DFT results

trigonal Pt2NiO6 (#162), at a temperature of 600 K; r2SCAN+U; percentage ratio of third-order to harmonic forces under classical thermal sampling 18; four-phonon share of heat-carrying phonon scattering in per cent 11; percentage contribution of tunneling to thermal conductivity 3